First-principles data

InCrBr7 (space group P-1) by r2SCAN+U+rVV10 (remark: the magnetic order is undecided) → net magnetic moment 3.00 μB per formula unit
sodium ferrite (space group P3_121) by r2SCAN+U → net moment per formula unit 0.00 μB
titanium monoxide (space group P-6m2) by r2SCAN+U → total spin moment 0.00 μB per formula unit
Pd5BaSb4 (space group C2/m) by DFT (r2SCAN) → total spin moment 0.00 μB per formula unit
MnFe4Ga (space group P3m1) by DFT (r2SCAN) → total spin moment 12.40 μB/formula unit
GaTi3O6 (space group R3) by DFT (PBEsol) (remark: another spin order may be lower) → total spin moment 0.58 μB per formula unit
Mo2Ta3Mg2Si2N10 (space group R3m) by DFT (r2SCAN) (remark: the magnetic order is undecided) → magnetic moment 0.62 μB/formula unit
Zr5TiN6 (space group Cmcm) by DFT (r2SCAN) → magnetic moment per formula unit 0.00 μB